crystal & theory & remark & insulator density [g/cm3] & electronic dielectric constant of the gate insulator \\
\hline
a-Si₀.₈La₀.₂O₁.₆₃N₀.₁₈/GaN & r2SCAN meta-GGA & a learned potential made the glass & 3.183 & 2.675 \\
a-Ta₀.₈Zr₀.₂O₂.₄/GaN & r2SCAN meta-GGA & a learned potential made the glass & 6.543 & 3.998 \\
a-Al₀.₆Hf₀.₄O₁.₇/GaN & r2SCAN meta-GGA & a learned potential made the glass & 5.740 & 3.253 \\